{"compound": "tetragonal Ni2RhTi", "space_group": "P4/mmm, #123", "method": "r²SCAN + spin-orbit coupling", "net spin magnetization [T]": 0.17}
{"compound": "cubic CoMnRuSb", "space_group": "F-43m, #216", "method": "r²SCAN + spin-orbit coupling", "net spin magnetization [T]": 1.02}
{"compound": "tetragonal CoIr2Ti3", "space_group": "P4/mmm, #123", "method": "r²SCAN + spin-orbit coupling", "net spin magnetization [T]": 0.11}
{"compound": "orthorhombic Pd6Pt5Rh", "space_group": "Immm, #71", "method": "r²SCAN + spin-orbit coupling", "net spin magnetization [T]": 0.36}
{"compound": "Y5Ni19", "space_group": "R-3m", "method": "r²SCAN + spin-orbit coupling", "net spin magnetization [T]": 0.19}
{"compound": "cubic AsMn2V", "space_group": "Fm-3m, #225", "method": "r²SCAN + spin-orbit coupling", "net spin magnetization [T]": 0.86}
{"compound": "NiRhCu", "space_group": "P21/m", "method": "r²SCAN + spin-orbit coupling", "net spin magnetization [T]": 0.43}
{"compound": "tetragonal CrNi9V2", "space_group": "P4/mmm, #123", "method": "r²SCAN + spin-orbit coupling", "net spin magnetization [T]": 0.38}
{"compound": "hexagonal MnNb2Si3", "space_group": "P6_3/mmc, #194", "method": "r²SCAN + spin-orbit coupling", "net spin magnetization [T]": 0.16}
{"compound": "E-Al18Cr2Mg3", "method": "r²SCAN + spin-orbit coupling", "net spin magnetization [T]": 0.09}
{"compound": "monoclinic Ni3Rh4V2", "space_group": "C2/m, #12", "method": "r²SCAN + spin-orbit coupling", "net spin magnetization [T]": 0.14}
{"compound": "triclinic C22H30MnN12O8", "space_group": "P-1, #2", "method": "r²SCAN + spin-orbit coupling", "net spin magnetization [T]": 0.09}
{"compound": "hexagonal Co3SiW2", "space_group": "P6_3/mmc, #194", "method": "r²SCAN + spin-orbit coupling", "net spin magnetization [T]": 0.12}
{"compound": "Fe3Ni", "space_group": "P4/mmm", "method": "r²SCAN + spin-orbit coupling", "net spin magnetization [T]": 2.26}
{"compound": "VNiPt2", "space_group": "P4/mmm", "method": "r²SCAN + spin-orbit coupling", "net spin magnetization [T]": 0.25}
{"compound": "monoclinic Se4VZr", "space_group": "C2/m, #12", "method": "r²SCAN + spin-orbit coupling", "net spin magnetization [T]": 0.09}